First-principles data

- Zr8Ga4CN3 (P-3m1): r²SCAN magnetic moment 0.00 μB per formula unit
- hexagonal GaGeAsS (P-6m2): vdW-DF3-opt2 magnetic moment 0.00 μB per formula unit
- hexagonal YZrAsS₅ (P6₃mc): r2SCAN+rVV10 magnetic moment 0.00 μB per formula unit
- tetragonal PaZrSb (I4/mmm): r2SCAN+rVV10 magnetic moment 0.00 μB per formula unit
- SrCrAsO6 (P312): r2SCAN+U magnetic moment 1.00 μB per formula unit
- Nd2AgSe (Cmcm): r2SCAN+rVV10 (remark: 4f moments left out) magnetic moment 0.00 μB per formula unit
- tetragonal La₃In₄Ge (I4/mcm): r2SCAN+rVV10 magnetic moment 0.00 μB per formula unit
- Ni3Sn-type Ti₃In: PBEsol magnetic moment 0.00 μB per formula unit
- monoclinic Sc₃ZrO₆ (P2₁/m): r²SCAN magnetic moment 0.00 μB per formula unit
- tetragonal Sr₂CeWS₆ (P4/mmm): rSCAN (remark: doubtful) magnetic moment 0.05 μB per formula unit
- cubic Li₂AuSn (F-43m): PBE magnetic moment 0.00 μB per formula unit
- monoclinic rubidium hexachloroantimonate(V) (C2/c): r2SCAN+rVV10 magnetic moment 0.00 μB per formula unit